DFT results

compound & symmetry & functional & result \\
\hline
orthorhombic Ga$_2$Nb$_8$NiTe$_8$ & I222, No. 23 & r2SCAN+rVV10 & unit cell volume (Z = 2) 931.8 Å³ \\
orthorhombic BO$_4$ScSr & Pnma, No. 62 & r2SCAN meta-GGA & conventional cell volume (Z = 4) 350.6 Å³; volume per atom 12.52 Å³ \\
zircon DyO$_4$V & - & SevenNet-0 (machine-learned potential) & cell volume V 330.7 Å³; number of formula units Z 4 \\
tetragonal Ge$_2$In & I4/mmm, No. 139 & vdW-DF3-opt1 & cell volume V (Z = 2) 129.5 Å³; volume per atom 21.58 Å³ \\
tetragonal Pt$_9$SbSc$_2$ & P4/mmm, No. 123 & r2SCAN+rVV10 & unit-cell volume (12 atoms) 190.1 Å³ \\
cubic NTa & - & PET-OMat-S (machine-learned potential) & unit cell volume (Z = 4) 86.27 Å³ \\
tetragonal AlRh$_2$Zn & P4/mmm, No. 123 & AM05 & volume of the unit cell (4 atoms) 52.37 Å³ \\
orthorhombic AsBaFr & Pnma, No. 62 & r2SCAN+rVV10 & unit cell volume 494.0 Å³; number of formula units Z 4; volume per atom 41.17 Å³ \\
K2MgHfS4 & P2/m & r2SCAN+rVV10 & conventional cell volume (Z = 1) 180.2 Å³ \\
orthorhombic GaS$_6$Sc$_4$ & Cmcm, No. 63 & r2SCAN+rVV10 & unit-cell volume 873.4 Å³; number of atoms in the cell 44 \\
hexagonal BaGa$_3$Hg$_2$ & P6/mmm, No. 191 & PET-MAD-S 1.6 (machine-learned potential) & unit cell volume (6 atoms) 147.7 Å³ \\
rocksalt SeZn & - & r2SCAN meta-GGA & volume of the unit cell 150.2 Å³; number of atoms in the cell 8 \\
rhombohedral Br$_6$CdPb & R$\bar{3}$, No. 148 & optB88-vdW & volume of the conventional unit cell (hexagonal axes, Z = 3) 743.4 Å³ \\
hexagonal AsAuSr & P6$_3$/mmc, No. 194 & PET-OMat-S (machine-learned potential) & volume of the conventional unit cell (6 atoms) 153.1 Å³ \\
hexagonal Ge$_3$Zr$_5$ & P6$_3$/mcm, No. 193 & LAK & cell volume V (Z = 2) 329.0 Å³ \\
monoclinic CrFe$_2$Pt$_8$ & C2/m, No. 12 & r2SCAN meta-GGA & unit cell volume 324.1 Å³; number of formula units Z 2; volume per atom 14.73 Å³ \\